Computed values

InPSSe3 [P1]
functional: PET-OMAD-S (machine-learned potential)
lowest zone-center optical phonon frequency (negative if imaginary): 44.48 cm^-1
orientation-averaged linear thermal expansion coefficient α_L(300 K): 20.80 ×10⁻⁶ K⁻¹
Grüneisen coefficient at a temperature of 300 K: 0.784
molar heat capacity at constant pressure and 300 K: 138.54 J/(mol K)
third-law entropy at 298.15 K: 222.48 J/(mol K)